Simulation summary

Compound	Symmetry	Method	Remark	Result
MgAg2GeTe4	I-42m, No. 121	hybrid DFT (HSE06)	-	unit cell volume (16 atoms) 512.9 Å³
AgAlSe2	I4/mcm, No. 140	DFT (PBEsol)	-	unit cell volume 328.8 Å³; number of formula units Z 4; volume per atom 20.55 Å³
ordered ZnGeSe1.5Te1.5	Cm, No. 8	PBE+D3(BJ)	-	unit cell volume 524.8 Å³; number of atoms in the cell 20
SnTe2	I4/mmm, No. 139	rVV10	-	unit cell volume 400.3 Å³; number of formula units Z 4; volume per atom 33.35 Å³
VRhGe	P2_1/m, No. 11	DFT (PBE)	-	unit cell volume 176.3 Å³; number of formula units Z 4; volume per atom 14.69 Å³
BaAlSiH	P3m1, No. 156	DFT (PBEsol)	-	unit cell volume 81.21 Å³; number of atoms in the cell 4; volume per atom 20.30 Å³
LaBiO2Cl2	Imma	r2SCANh	-	unit cell volume 462.7 Å³; number of atoms in the cell 24
NbIr3	R-3m, No. 166	DFT (LDA)	-	unit cell volume (hexagonal axes) 173.1 Å³; number of formula units Z 3; volume per atom 14.42 Å³
BeCu2Cl4	I-42m, No. 121	hybrid DFT (HSE06)	-	unit cell volume (14 atoms) 295.6 Å³; volume per atom 21.12 Å³
VMn2	I4/mmm, No. 139	DFT (r2SCAN)	-	unit cell volume 67.64 Å³; number of atoms in the cell 6
Ga2Al2B3N7	Imm2	SevenNet-0 (machine-learned potential)	-	unit cell volume 243.4 Å³; number of atoms in the cell 28; volume per atom 8.693 Å³
Ga2GeTe	I-42d, No. 122	DFT (PBEsol)	-	unit cell volume 420.2 Å³; number of atoms in the cell 16
Ti3Nb3Pb2	R32	DFT (r2SCAN)	-	unit cell volume (hexagonal axes) 452.2 Å³; number of atoms in the cell 24; volume per atom 18.84 Å³
InSbTe3	R3m, No. 160	r2SCAN+rVV10	-	unit cell volume (hexagonal axes, 15 atoms) 481.8 Å³
ScPt5Zn4	P4/mmm, No. 123	PET-OMat-S (machine-learned potential)	-	unit cell volume 151.8 Å³; number of atoms in the cell 10
BeAg2GeTe3Se	P1, No. 1	hybrid DFT (HSE06)	-	unit cell volume 218.0 Å³; number of atoms in the cell 8
KBaRh4As4	Cmmm	DFT (r2SCAN)	-	unit cell volume (Z = 2) 426.2 Å³; volume per atom 21.31 Å³
rock-salt ScAs	Fm-3m, No. 225	DFT (r2SCAN)	-	unit cell volume 164.0 Å³; number of formula units Z 4
Sr2InGa4Al3	P-4m2	DFT (r2SCAN)	-	unit cell volume 221.6 Å³; number of formula units Z 1; volume per atom 22.16 Å³
Sn2Ta2O7	Fd-3m	AM05	-	unit cell volume 1197 Å³; number of formula units Z 8; volume per atom 13.60 Å³
HfNbNO3	P2_1, No. 4	DFT (PBEsol)	-	unit cell volume 131.9 Å³; number of formula units Z 2; volume per atom 10.99 Å³
ordered InAs0.5P0.5	P3m1, No. 156	DFT (PBEsol)	-	unit cell volume 106.9 Å³; number of atoms in the cell 4
L10-ordered PtFe	-	DFT (PBEsol)	not the ground state	unit cell volume (2 atoms) 26.65 Å³
Fe4Co4Ni5	I4/m, No. 87	PET-OMat-S (machine-learned potential)	-	unit cell volume (Z = 2) 288.8 Å³
KAgS	P6_3/mmc, No. 194	r2SCAN+rVV10	-	unit cell volume 144.7 Å³; number of formula units Z 2
Li2IrGa	F-43m	HISS	-	unit cell volume (16 atoms) 208.0 Å³; volume per atom 13.00 Å³
NiPt2Ag	P4/mmm, No. 123	DFT (r2SCAN)	-	unit cell volume (Z = 1) 58.64 Å³
SbOI	Pnma	r2SCAN+D4	-	unit cell volume (12 atoms) 335.5 Å³
TlPbBi	P-6m2, No. 187	DFT (r2SCAN)	-	unit cell volume (3 atoms) 93.90 Å³; volume per atom 31.30 Å³
BaCa6V4O17	R-3m, No. 166	DFT (r2SCAN)	-	unit cell volume (hexagonal axes, Z = 3) 1189 Å³
Zr3FeZn2	P4/mmm, No. 123	DFT (PBEsol)	-	unit cell volume 102.3 Å³; number of atoms in the cell 6
211 MAX phase Ti2AlC	-	optB86b-vdW	-	unit cell volume (Z = 2) 110.5 Å³; volume per atom 13.81 Å³